Computed values

At the RPBE level, Mn$_{5}$O$_{8}$ (space group C2/m, #12) (remark: other calculations of this phase find no net moment) shows a magnetic moment of 0.99 μB/formula unit.
At the r2SCAN meta-GGA level, ZrTi (space group Pmc2$_{1}$, #26) shows a magnetic moment of 0.00 μB/formula unit.
According to r2SCAN meta-GGA, LiMg2Ag (space group P4/mmm) has a magnetic moment of 0.00 μB/formula unit.
According to r2SCAN meta-GGA, LaYMgO4 (space group P21/c) has a magnetic moment of 0.00 μB/formula unit.
At the WC level, Fe$_{7}$Co (space group Im-3m, #229) shows a magnetic moment of 18.14 μB/formula unit.
According to r2SCAN+rVV10, NaGeB$_{3}$ (space group R-3m, #166) has a magnetic moment of 0.00 μB/formula unit.
According to r2SCAN+rVV10, α-hafnium molybdate has a magnetic moment of 0.00 μB/formula unit.
According to GGA-PBE, xenotime-type lutetium arsenate has a magnetic moment of 0.00 μB/formula unit.
At the GGA-PBEsol level, Mn$_{3}$NiSi$_{4}$ (space group R3, #146) shows a magnetic moment of 1.04 μB/formula unit.
At the r2SCAN meta-GGA level, La$_{2}$SbS$_{5}$ (space group P-1, #2) shows a magnetic moment of 0.00 μB/formula unit.
According to r2SCAN meta-GGA, GaRh$_{3}$O$_{6}$ (space group R-3, #148) has a magnetic moment of 0.00 μB/formula unit.
At the r2SCAN+U level, AgMo$_{2}$O$_{7}$ (space group P-1, #2) shows a magnetic moment of 0.00 μB/formula unit.
According to r2SCAN meta-GGA, Tb$_{3}$NiSi$_{2}$ (space group Pnma, #62) (remark: 4f moments left out; the magnetic order is undecided) has a magnetic moment of 0.9 μB/formula unit.
At the GGA-PBE level, B2 FeCo (space group Pm-3m) shows a magnetic moment of 4.53 μB/formula unit.
According to r2SCAN meta-GGA, nickelskutterudite (NiAs3) (space group Im-3) has a magnetic moment of 0.00 μB/formula unit.
At the r2SCAN meta-GGA level, Th3P4-type Ti3N4 (space group I-43d) shows a magnetic moment of 0.00 μB/formula unit.
At the vdW-DF level, Mg$_{3}$Mn$_{3}$Se$_{2}$Te$_{4}$ (space group P3m1, #156) (remark: another spin order may be lower) shows a magnetic moment of 14.89 μB/formula unit.
At the r2SCAN meta-GGA level, Ni2Pt2Cu (space group Immm) shows a magnetic moment of 2.08 μB/formula unit.
At the r2SCAN+rVV10 level, NaZn$_{2}$Cr$_{2}$O$_{10}$H$_{3}$ (space group C2/m, #12) shows a magnetic moment of 0.00 μB/formula unit.
At the PBE+U level, Zn$_{2}$V$_{3}$O$_{8}$ (space group P31c, #159) shows a magnetic moment of 3.00 μB/formula unit.
At the r2SCAN meta-GGA level, CoNiAl$_{3}$ (space group P3m1, #156) shows a magnetic moment of 0.00 μB/formula unit.
According to GGA-PBE, Na$_{4}$EuTe$_{3}$ (space group I4/mcm, #140) has a magnetic moment of 6.92 μB/formula unit.
At the r2SCAN meta-GGA level, Mg$_{4}$GeN$_{4}$ (space group P-1, #2) shows a magnetic moment of 0.00 μB/formula unit.
According to GGA-PBE, K2BaWO5 (space group P4/n) has a magnetic moment of 0.00 μB/formula unit.
According to r2SCAN+rVV10, Sr$_{2}$CrPbO$_{6}$ (space group Fm-3m, #225) (remark: another spin order may be lower) has a magnetic moment of 2.0 μB/formula unit.
At the r2SCAN meta-GGA level, Ca2SnGeS4 (space group P31) shows a magnetic moment of 0.00 μB/formula unit.
According to DFT-LDA, BaSrRhO4 (space group I4mm) has a magnetic moment of 0.27 μB/formula unit.
At the AM05+U level, Li$_{4}$SbVO$_{6}$ (space group C2, #5) (remark: another spin order may be lower) shows a magnetic moment of 2.00 μB/formula unit.
According to r2SCAN+rVV10, MnGe2I6 (space group C2/m) (remark: another spin order may be lower) has a magnetic moment of 5.00 μB/formula unit.
At the r2SCAN+rVV10 level, AgUBr6 (space group P-31m) shows a magnetic moment of 1.00 μB/formula unit.
According to AM05, CrCo$_{5}$Cu$_{2}$ (space group I4/mmm, #139) (remark: doubtful; another spin order may be lower) has a magnetic moment of 4.57 μB/formula unit.
At the r2SCAN meta-GGA level, SrMnFeAs$_{2}$ (space group P-3m1, #164) shows a magnetic moment of 0.00 μB/formula unit.